Formula; Space group; Case; Theory; Remark; Result
Ba1 O12 Sr3 Ti4; I4mm; -; r2SCAN; -; "mean Bader charge (Ba) 1.56 e; mean Bader charge (Sr) 1.64 e; mean Bader charge (Ti) 2.32 e; mean Bader charge (O) -1.31 e"
La1 Rh1 Si1; P2₁3; -; r2SCAN+rVV10; -; bulk modulus 109 GPa
K2MnGeBr6; R-3; -; r2SCAN+U+rVV10; -; volume 30.3 Å³ per atom
GdSbBr6; C2; -; r2SCAN+rVV10; -; "field gradient Vzz (Gd) 2.37 ×10²¹ V/m²; field gradient's asymmetry (Gd) 0.20; quadrupole coupling size (Gd) 72.9 MHz; highest NQR line (Gd) 36.7 MHz; field gradient Vzz (Sb) -0.44 ×10²¹ V/m²; field gradient's asymmetry (Sb) 0.46"
D022 TaPd3; I4/mmm; -; r2SCAN; -; bulk modulus 231 GPa
(001)-oriented Sn1 Te3 Th1 surface; Pnma; -; r2SCAN+rVV10; -; surface energy 0.14 J/m²
As2 In1 K2 Li1; Cmce; -; r2SCAN+rVV10; without LO-TO splitting; highest zone-center phonon frequency 326 cm⁻¹
Hf3Zr3NiBi2; P-62m; -; r2SCAN; -; "wavelength (dip in reflectance) 420 nm; reflectance (dip in reflectance) 42 %"
Cs1 P1 S4 Sr1; P2₁/m; -; r2SCAN+rVV10; -; volume 27.7 Å³ per atom
Ag2 Cl6 Hg1 K2; C2/m; -; r2SCAN+rVV10; -; mean electron effective mass 0.66 electron masses
Cu3 O4 Pd1; Fmmm; -; r2SCAN+U; -; calculated band gap 0.52 eV
CBrF3; P21/c; -; r2SCAN+rVV10; -; "electrons per atom (filled shells, C 2p) 1.3; band centre from the valence band top (filled shells, C 2p) -7.83 eV; electrons per atom (filled shells, Br 4p) 5.0; band centre from the valence band top (filled shells, Br 4p) -0.84 eV; electrons per atom (filled shells, F 2p) 5.3; band centre from the valence band top (filled shells, F 2p) -5.22 eV"
La1 O6 Y3; Ia3̄; O vacancy (V_O) diffusion, ion charge: -2, path: the easiest; HSE06 on a learned potential's paths; -; migration barrier 0.69 eV
Au1 V1 Zr2; P4/mmm; -; PBEsol; -; "elastic constant C13 124.4 GPa; elastic constant C33 155.8 GPa; elastic constant C44 54.87 GPa; Poisson's ratio (Hill average) 0.390; longitudinal speed of sound in a polycrystal 4.348 km/s; transverse speed of sound in a polycrystal 1.850 km/s"
C₉H₁₈S₂Te; P2₁; -; r2SCAN+rVV10 shifted to the HSE06 gap; -; "onset of direct absorption at 1 per μm 4.16 eV; calculated onset above band gap 0.02 eV; onset of direct absorption at 10 per μm 4.42 eV; direct absorption at 589 nm 0.00 per μm; efficiency of an ideal solar cell 0.5 μm thick by direct absorption 0.0 %"
Mg14 Sc1 Zr1; P4/mmm; -; r2SCAN; -; "nearest neighbours (Mg–Mg) 3.05 Å; nearest neighbours (Mg–Zr) 3.08 Å; nearest neighbours (Sc–Mg) 3.11 Å"
KSb₀.₇₅Ta₀.₂₅O₃/Ag₀.₅K₀.₅NbO₃ interface (substrate: SrTiO₃(001)); -; -; a dielectric-dependent hybrid + spin-orbit coupling; this method failed a lab check: barrier for electrons; electron barrier from the first layer into the second 0.050 eV
Ag2 Ca1 Cl6 Mg1; R3; -; r2SCAN; -; "energy above hull 21 meV/atom; cohesive energy 3.44 eV/atom; density 3.44 g/cm³"
As1 O1 Sc1 Sr1; Pmc2₁; -; r2SCAN; -; volume 24.8 Å³ per atom
Mn1 Ni4 Pt1; Cmmm; -; r2SCAN; -; lowest optical phonon at the zone centre (negative if imaginary) 135.2 cm⁻¹
BiFeSbO6; P-3; at 300 K; r2SCAN+U; -; "frequency below which heat is carried (50%) 50 cm-1; frequency below which heat is carried (90%) 174 cm-1"
Mg1 Mo1 O4; I4₁/amd; electron transport; r2SCAN + spin-orbit coupling; -; "Seebeck coefficient at 900 K (doping 1e+18 per cm³) -772 μV/K; Seebeck coefficient at 900 K (doping 1e+19 per cm³) -574 μV/K; Seebeck coefficient at 900 K (doping 1e+20 per cm³) -378 μV/K; Seebeck coefficient at 900 K (doping 1e+21 per cm³) -199 μV/K"
Ac2 C1 Ge2 Sc2; I4/mmm; -; r2SCAN; -; "field gradient Vzz (Ge) 1.25 ×10²¹ V/m²; field gradient's asymmetry (Ge) 0.00; quadrupole coupling size (Ge) 5.92 MHz; highest NQR line (Ge) 0.986 MHz; field gradient Vzz (C) 0.61 ×10²¹ V/m²; field gradient's asymmetry (C) 0.00"
Co3 Si1; Cmcm; -; PBEsol; -; net magnetic moment 0.71 μB per atom